Computed values

We ran DFT-HSE06 on Cu2InGaSe4 (space group I-4) and found that its volume of the unit cell (16 atoms) is 412.6 Å³. We ran PET-OMat-S (machine-learned potential) on Pt2Al3 (space group C2/m) and found that its volume of the unit cell (10 atoms) is 162.8 Å³. When Zn3In2O6 (space group #160) is calculated with DFT-HSE06, the volume of the unit cell (hexagonal axes) is 421.3 Å³ and the number of formula units Z is 3. We ran SevenNet-l3i5 (machine-learned potential) on TaVGe (space group #139) and found that its volume of the unit cell is 184.1 Å³ and its number of formula units Z is 4.